NbV₆Sn₆ [P6/mmm, No. 191]
functional: r²SCAN
d_NN(V–V): 2.71 angstrom
shortest V–Sn bond length: 2.76 angstrom
shortest Nb–Sn bond length: 2.85 angstrom

Sc₃MgCo₂ [P4/mmm, No. 123]
functional: r²SCAN
shortest Sc–Co bond length: 2.68 angstrom
d_NN(Mg–Mg): 3.17 angstrom

Y₂Ru₁₂Si₇ [P6̄, No. 174]
functional: r²SCAN
shortest Ru–Si bond length: 2.28 angstrom
shortest Y–Si bond length: 3.04 angstrom

Na₂In₃GaBr₆ [C2/m, No. 12]
functional: r²SCAN+rVV10
shortest Na–Br bond length: 2.92 angstrom
shortest Ga–Br bond length: 3.06 angstrom
shortest In–Br bond length: 3.13 angstrom

YbPd5Ga2 [I4/mmm]
functional: r²SCAN
shortest Pd–Ga bond length: 2.56 angstrom
shortest Yb–Pd bond length: 2.92 angstrom

Sr₂AuP [R3m, No. 160]
functional: r²SCAN+rVV10
shortest Sr–P bond length: 2.98 angstrom
shortest Sr–Au bond length: 3.31 angstrom

In₃Al [P4/mmm, No. 123]
functional: r²SCAN
shortest In–Al bond length: 3.10 angstrom
d_NN(In–In): 3.15 angstrom

PbCd₄Te₅ [Imm2, No. 44]
functional: r²SCAN+rVV10
shortest Cd–Te bond length: 2.82 angstrom
shortest Pb–Te bond length: 3.08 angstrom

NiIrBi6 [C2/m]
functional: r²SCAN+rVV10
shortest Ni–Bi bond length: 2.64 angstrom
shortest Ir–Bi bond length: 2.71 angstrom

Rb₂ThO₃ [C2/m, No. 12]
functional: r²SCAN
shortest Th–O bond length: 2.36 angstrom
shortest Rb–O bond length: 2.75 angstrom

NaLiLa₂Ti₄O₁₂ [P1, No. 1]
functional: r²SCAN
shortest Ti–O bond length: 1.82 angstrom
shortest Li–O bond length: 2.06 angstrom
shortest Na–O bond length: 2.30 angstrom
shortest La–O bond length: 2.45 angstrom

FeOs2O8 [P-3]
functional: r²SCAN+rVV10
shortest Os–O bond length: 1.71 angstrom
shortest Fe–O bond length: 1.98 angstrom